Simulation summary

When V<sub>3</sub>AsN (Cmcm, No. 63) is calculated with r2SCAN, the elastic stiffness C11 is 223 GPa, the elastic stiffness C12 is 112 GPa, the elastic stiffness C13 is 120 GPa, the elastic stiffness C22 is 179 GPa, the elastic stiffness C23 is 124 GPa and the elastic stiffness C33 is 393 GPa.